DFT results

With r²SCAN+SOC, we obtain for monoclinic Ag2PdP2O7 [C2/c, monoclinic] (remark: The undoped crystal's own electrons and holes change the coefficient by 10 μV/K or more up to 10¹⁸ per cm³ at 900 K, and the second set's often at heavier doping and lower temperature too. Those values hang on the gap, and on giving electrons and holes the same relaxation time. r2SCAN usually makes a gap too narrow. HSE06 gives these bands a gap of 3.13 eV) an intrinsic σ/τ along the most conductive axis at 900 K of 0.0013 ×10¹⁸ per Ω m s, an electrical conductivity divided by relaxation time (undoped, second-best conducting axis, 900 K) of 0.00037 ×10¹⁸ per Ω m s and an undoped conductivity-to-relaxation-time ratio in the third most conductive principal direction at 900 K of 0.00021 ×10¹⁸ per Ω m s.